According to optB88-vdW, KH (Fm-3m) has a cell volume of 177.5 Å³ and a number of formula units Z of 4.
At the PET-OMat-S (machine-learned potential) level, Li2FeO2 (P-3m1) shows a cell volume of 45.51 Å³ and a number of atoms in the cell of 5.
At the hybrid DFT (HSE06) level, Cs2PbZnF6 (Fm-3m) shows a cell volume of 743.2 Å³ and a number of formula units Z of 4.
At the r2SCAN+rVV10 level, Cs2NaLuI6 (Fm-3m) shows a cell volume of 1735 Å³, a number of formula units Z of 4 and a volume per atom of 43.37 Å³.
At the PET-MAD-S 1.6 (machine-learned potential) level, Ag3GeS4 (Pmn21) shows a cell volume of 358.6 Å³, a number of formula units Z of 2 and a volume per atom of 22.41 Å³.
At the DFT (LDA) level, Ru3Rh2Pt (P3m1) shows a cell volume (6 atoms) of 80.63 Å³.
At the DFT-PBEsol level, Cu2ZnSiSe2Te2 (Fmm2) shows a cell volume (Z = 4) of 745.4 Å³ and a volume per atom of 23.29 Å³.
According to PET-OMAD-S (machine-learned potential), chalcopyrite CuGaS2 has a cell volume (16 atoms) of 292.2 Å³ and a volume per atom of 18.26 Å³.
According to SevenNet-l3i5 (machine-learned potential), GeBiSbTe4 (P2) has a cell volume of 475.3 Å³ and a number of atoms in the cell of 14.
At the HSE06+D3 level, Zr5SSe9 (P3m1) shows a cell volume of 385.0 Å³ and a number of formula units Z of 1.
At the HSEsol level, Ca2PtPd (Fm-3m) shows a cell volume of 330.9 Å³ and a number of formula units Z of 4.
According to MACE-MPA-0 (machine-learned potential), Rh2Ni2Mg3In (Fmmm) has a cell volume (Z = 4) of 484.9 Å³.
According to DFT-PBEsol, SnSi3 (R-3m) has a cell volume (hexagonal axes, 12 atoms) of 298.4 Å³.
According to DFT-PBEsol, MgZrGa2 (P4/mmm) has a cell volume of 69.97 Å³ and a number of atoms in the cell of 4.
At the SCAN level, Li2CaNb2O7 (I4/mmm) shows a cell volume of 282.7 Å³ and a number of formula units Z of 2.
According to PET-OMAD-S (machine-learned potential), MoPt2 (I4/mmm) has a cell volume (Z = 2) of 91.52 Å³.